First-principles data

At the r2SCAN with HSE06 band edges level, Eu on the Sb site in antimony trioxide (Sb2O3) in No. 56 (remark: further charges may be stable) shows an acceptor ionization energy (0/-) of 1.52 eV and an acceptor level (0/-) below Ec of 1.67 eV. According to r2SCAN + spin-orbit coupling, CrNi5Sb in P4/mmm, No. 123 has a spin magnetisation of 0.38 T. According to r2SCAN, Ga2TiO5 in P2_1, No. 4 has a Pugh ratio (K/G) of 2.59, a longitudinal wave speed cL of 7.74 km/s, a transverse sound velocity of 3.91 km/s, an average elastic wave velocity vm of 4.38 km/s, a Debye temperature TD of 586 K and a theoretical minimum κL of 1.7 W/m·K. At the r2SCAN+U level, grattarolaite (Fe3O3(PO4)) in R3m, No. 160 shows a mass density of 4.03 g cm⁻³ and a formation energy ΔEcp relative to the most competing phases of 6 meV/atom. Experiment gives Fe3O3(PO4) (R3m) a density of 4.06 g/cm³ (single crystal, 298 K, X-ray diffraction). At the WC level, MgHg2ZnS4 in R3m shows an atomic volume of 23.0 Å³/atom. At the r2SCAN+rVV10 level, C5H6F6O2 in P1, No. 1 shows a DOS effective mass md* of the conduction band of 1.5 m_e, an effective DOS Nc (T = 300 K) of 4.8e+19 per cm³, an energy difference between the first and second conduction bands of 0.29 eV, a hole effective mass of 11 m_e, a density-of-states mass md* for holes of 12 m_e and a 300 K effective density of valence-band states NV of 1.1e+21 per cm³. At the PBEsol level, Sn4Ge3Si3 in Imm2, No. 44 (-4.5% biaxial strain in the (001) plane, other dimensions held) shows a near-Fermi-level density of states (DOS, window half-width ≈ 0.2 eV) of 0.104 states/eV per atom, a strain energy of 52.19 meV/atom and a mean in-plane stress σ∥ (positive = tensile) of -7.624 GPa. According to HSE06, L21 CrCo2Al (-1% biaxial strain in the (001) plane) has an atomic volume of 11.4 Å³/atom. According to r2SCAN, the NiGe/ZnO(000-1) interface has an interfacial energy per unit area (γ_int) of 1.49 J/m2. According to r2SCAN+rVV10 with HSE06 band edges, Te(i) in MgCdTe2 in P-4m2, No. 115 has a double donor level (2+/+) above Ev of 0.13 eV, a double donor level (2+/+) below Ec of 2.24 eV, a donor level (+/0) above Ev of 0.36 eV and a donor ionization energy (+/0) of 2.01 eV. At the r2SCAN+U level, Ni3(O2)4 in R-3, No. 148 shows a number of electrons in occupied 3d states per Ni atom of 8.2, a centre of gravity of the occupied Ni 3d states with respect to the Fermi energy of -3.73 eV, a number of electrons in occupied 2p states per O atom of 4.4 and a centre of gravity of the occupied O 2p states with respect to the Fermi energy of -5.01 eV. At the r2SCAN+D3(BJ) level, Cs3KRb2Au3I3 in Cm shows a static εr of 5.3. At the r2SCAN+rVV10 level, Rb2Nd2PaSe6 in C2/m, No. 12 (remark: 4f levels left out) shows a distance to the convex hull of 14 meV/atom, a mass density of 5.09 g cm⁻³, a net magnetic moment excluding 4f moments of 1 μB per formula unit and a ΔHf (incl. SOC) of -1.895 eV per atom. At the r2SCAN+U+rVV10 level, K2MoI4Cl2 in C2/m, No. 12 shows a distance to the convex hull of 96 meV/atom, a mass density of 4.04 g cm⁻³ and a ΔHf (incl. SOC) of -1.135 eV per atom. At the r2SCAN+rVV10 level, R-3m GeSb2Te4(0001) on I222 Ag2BaSnSe4(010) shows a work of separation of 0.24 J/m2, a minimum interfacial distance of 3.55 Å and an interface dipole potential of -0.17 eV. At the r2SCAN+rVV10 level, NbS2F2 in P-1, No. 2 shows a √⟨u²⟩ per Cartesian component for Nb at 298 K of 0.079 Å, a √⟨u²⟩ per Cartesian component for S at 298 K of 0.104 Å and a √⟨u²⟩ per Cartesian component for F at 298 K of 0.101 Å. According to r2SCAN, V6PdPt in Pm-3, No. 200 has a number of electrons in occupied 3d states per V atom of 3.9, a centre of gravity of the occupied V 3d states with respect to the Fermi energy of -1.72 eV, a number of electrons in occupied 4d states per Pd atom of 9.1, a centre of gravity of the occupied Pd 4d states with respect to the Fermi energy of -4.45 eV, a number of electrons in occupied 5d states per Pt atom of 8.8 and a centre of gravity of the occupied Pt 5d states with respect to the Fermi energy of -4.82 eV. At the r2SCAN level, SrPdSn2Ge in I4mm, No. 107 shows a Fermi-level DOS projected onto Sr 4d orbitals (per eV per Sr atom) of 0.20, a Fermi-level DOS projected onto Pd 4d orbitals (per eV per Pd atom) of 0.16, a Fermi-level DOS projected onto Sn 5s orbitals (per eV per Sn atom) of 0.053, a Fermi-level DOS projected onto Sn 5p orbitals (per eV per Sn atom) of 0.30, a Fermi-level DOS projected onto Ge 4s orbitals (per eV per Ge atom) of 0.023 and a Fermi-level DOS projected onto Ge 4p orbitals (per eV per Ge atom) of 0.35. According to r2SCAN, D022 VAl3 has an average linear thermal expansion coefficient at 1000 K of 10.9 ppm/°C and an average linear thermal expansion coefficient at 1300 K of 11.0 ppm/°C. At the r2SCAN+rVV10 level, YSbAt6 in C2 shows an yttrium electric field gradient (Vzz) of -0.26 ×10²¹ V/m², a ηQ(Y) of 0.97, an antimony electric field gradient (Vzz) of -1.50 ×10²¹ V/m², a ηQ(Sb) of 0.33, a Sb quadrupolar coupling constant CQ (absolute value) of 19.7 MHz and a highest zero-field quadrupole resonance frequency of the Sb nuclei of 5.78 MHz. At the r2SCAN level, Sr2ZnPtO6 in C2/m, No. 12 shows a Js of 0.19 T and a spin polarization at the Fermi level of -98 %. According to HSE06, CGe2Si5 in P3m1, No. 156 (+0.75% shear strain between [11-20] and [1-100]) has a strain energy of 0.194 meV/atom and a σ_shear of 0.483 GPa. At the r2SCAN + spin-orbit coupling level, electrons in TlLuS2 in R-3m shows a Seebeck coefficient at 900 K and a carrier concentration of 1e+18 cm⁻³ of -708 μV K⁻¹, a Seebeck coefficient at 900 K and a carrier concentration of 1e+19 cm⁻³ of -514 μV K⁻¹, a Seebeck coefficient at 900 K and a carrier concentration of 1e+20 cm⁻³ of -317 μV K⁻¹ and a Seebeck coefficient at 900 K and a carrier concentration of 1e+21 cm⁻³ of -136 μV K⁻¹. At the r2SCAN+DMFT at 600 K level, ZnMo2O6 in P321, No. 150 (double counting: following, bands: r2scan, kelvin: 600) shows a minimum of the magnetic-ion character at the VBM and at the CBM (DMFT, 0 if gapless or if the gap is set by a wide band) of 0.00 %. At the r2SCAN + spin-orbit coupling level, ScNb4Mn5 in P4/mmm, No. 123 shows an orbital magnetic moment of scandium with spins along the a axis of 0.004 μB. At the r2SCAN level, K3Ir(CN)6 in Pbcn, No. 60 shows a distance to the convex hull of 0.0 meV/atom, a cohesive energy (E_coh) of 5.57 eV per atom, a mass density of 2.56 g cm⁻³ and a ΔHf (incl. SOC) of -0.309 eV per atom. At the r2SCAN level, the Mn2GeC (10-10) surface in P6_3/mmc, No. 194 (outermost layer Ge (out of Mn2Ge), subsurface 2 Mn (out of Mn2Ge) and 2 C) shows a work function of 4.27 eV. At the r2SCAN level, SrAuIn6 in P4/mmm, No. 123 shows a B0 of 49 GPa. According to r2SCAN with hybrid band edges, amorphous Al2O3 on InGaP2 (remark: a learned potential made the glass; this method failed its lab check) has an electron injection barrier of 2.255 eV and a hole injection barrier of 3.254 eV. According to r2SCAN+rVV10+SOC, the Ti6ZnTe2 (10-10) surface in P-62m, No. 189 (18.3 Å film) has a near-Fermi-level density of states (DOS, window half-width ≈ 0.2 eV) of 0.956 states/eV per atom. At the r2SCAN level, HfTi2Ga in P4/mmm, No. 123 shows a Fermi-level DOS projected onto Hf 5d orbitals (per eV per Hf atom) of 0.71, a Fermi-level DOS projected onto Ti 3d orbitals (per eV per Ti atom) of 0.89, a Fermi-level DOS projected onto Ga 4s orbitals (per eV per Ga atom) of 0.012 and a Fermi-level DOS projected onto Ga 4p orbitals (per eV per Ga atom) of 0.19. According to r2SCAN, KNiPu2S4 in Cmcm, No. 63 has a density of states at the Fermi level with spin-orbit coupling of 0.46 per eV per atom.